DFT results

According to r2SCAN+rVV10, PaScTe₄ in P2/m has a shortest Sc–Te distance of 2.94 Å and a shortest Pa–Te distance of 2.96 Å. According to HSE, a (001) slab of PdP₂ in C2/c (terminated by a half-occupied layer of Pd, with P beneath, from the bulk band edges) has a surface ionization potential (IP) of 5.48 eV. According to r²SCAN, Au₃Cu₈Sc in P3m1 has a calculated band gap of 0.00 eV. At the r²SCAN level, SnBi₆O₁₂ in R3̄ shows a density of states at the Fermi energy of 0.44 per eV per atom. At the HSE level, the N_C–O_C pair in 4H-SiC in P6₃mc shows a triple donor level (3+/2+) above E_v of 1.64 eV, a triple donor level (3+/2+) below E_c of 1.50 eV, a double donor level (2+/+) above E_v of 1.72 eV, a double donor level (2+/+) below E_c of 1.42 eV, a transition level (+/-) above E_v of 2.88 eV and a transition level (+/-) below E_c of 0.26 eV. According to HSE, Fe₂VO₇P in Cm has a calculated band gap of 1.66 eV. At the HSE level, In₃Bi₂O₄F₇ in Aem2 shows a calculated band gap of 3.69 eV. According to optB86b-vdW, 2-MnP₄ has an enthalpy of formation of -0.42 eV atom⁻¹. According to r²SCAN, HfSc₂S₄ in Cmmm has an EFG tensor eigenvalue V_zz for Sc of -0.92 ×10²¹ V/m², a quadrupole asymmetry parameter for scandium of 0.36, a magnitude of C_Q(Sc) of 4.89 MHz, a highest Sc NQR frequency of 1.03 MHz, an EFG tensor eigenvalue V_zz for Hf of -3.54 ×10²¹ V/m² and a quadrupole asymmetry parameter for hafnium of 0.29. At the r²SCAN level, Nb4V2Mo3 in P-3m1 shows an e-ph resistivity at 300 K (I ∥ ab) of 16.01 μΩ·cm, a c-axis resistivity due to electron-phonon scattering at 300 K of 18.67 μΩ·cm, a dimensionless electron–phonon coupling λ_el-ph of 0.575 and an electron MFP at 300 K of 4.697 nm. At the r²SCAN level, PtGeSe in P2₁/c shows a Se 4p PDOS per atom integrated over occupied states of 4.4 and a centroid of the occupied Se 4p PDOS (E_F = 0) of -4.08 eV. According to r²SCAN, Sc3InS in Pnma has an average atomic basin volume of scandium from Bader analysis of 14.0 Å^3, an average atomic basin volume of indium from Bader analysis of 39.6 Å^3 and an average atomic basin volume of sulfur from Bader analysis of 24.9 Å^3. According to r²SCAN, MgSe₂O₅ in Pbcn (at 600 kelvin) has a third-order force as a percentage of the second-order force for classical thermal displacements of 22, a 4ph percentage of the scattering rate of heat-carrying modes of 21 and a percentage of lattice thermal conductivity from wave-like tunnelling of 32. At the r²SCAN level, PtSc in Cmcm shows an absorptive part of the interband relative permittivity at 3 eV of 12 and an absorptive part of the interband relative permittivity at 5 eV of 11. At the r2SCAN+rVV10 level, cubic InP(110) deposited on cubic ZnGa₂O₄(110) shows a work of interfacial separation of 1.22 J m⁻², a d_min (film–substrate) of 2.20 Å and an interface dipole potential of -0.567 eV. According to r2SCAN+rVV10 shifted to the HSE06 gap, In₅AgSe₄S₄ in P4̄2m has a RI at 589 nm (polarization ⊥ c) of 2.67 and a c-axis refractive index at 589 nm of 2.88. According to r²SCAN, Y2InGaAl3P7 in Cm has a V/N of 23.9 Å3/atom. At the HSE06+D3(BJ) level, PbMnBr2I2 in C2/m shows a lowest optical-branch frequency at the BZ center (negative for an imaginary mode) of 39.74 1/cm. At the r2SCAN+rVV10 level, CrPTeS₃ in C2/m (at 300 kelvin) shows an intragrain lattice thermal conductivity along a for a grain size of 100 nm of 4.4 W/(m·K), a lattice thermal conductivity κ_L of an individual 100 nm crystallite along the b axis of 3.5 W/(m·K) and an intragranular κ_lat along the c axis (grain size 100 nm) of 0.70 W/(m·K). According to r²SCAN, Mo₅Fe₃N₈ in C2/m has a mass density of 8.04 g/cc. According to DFT-LDA, TiCo2IrSi5 in P3m1 (+1% biaxial strain in the (0001) plane, other dimensions held) has an average DOS within approximately ±0.2 eV of the Fermi level of 0.554 states/eV per atom. At the r2SCAN+rVV10 with HSE06 band edges level, Fd-3m Si(111) on P4/nmm BaHBr(001) shows a VBO (Si relative to BaHBr) of 1.90 eV and a CBO (Si relative to BaHBr) of -1.06 eV. According to r²SCAN, Ga₂Ir₄SrGe₄ in I4̄2m has an effective mass of holes in the a–b plane of 0.47 mₑ and a hole effective mass along c of 0.24 mₑ. According to r²SCAN, Ga₃Pt₄MgCa₂ in P4̄m2 (remark: metallic, and in good metals electrons carry most of the heat) has a K/G of 3.09, a P-wave velocity V_P of 4.05 km/s, a shear wave velocity of 1.93 km/s, an average sound velocity of 2.17 km/s, a Debye temperature of 243 K and a minimum lattice contribution to the thermal conductivity of 0.62 W/(m·K).